| Compound | Symmetry | Method | Result |
|---|---|---|---|
| Ru3Sn7 | #229 | vdW-DF2 | cell volume 945.6 Å³; number of atoms in the cell 40 |
| Mn2AuZn | P4/mmm | LDA | cell volume (Z = 1) 54.83 Å³ |
| ZrW2Mo3N6 | #149 | MACE-MPA-0 (machine-learned potential) | cell volume 124.6 Å³; number of formula units Z 1 |
| CuZr | #221 | PET-OMat-S (machine-learned potential) | cell volume (Z = 1) 34.80 Å³ |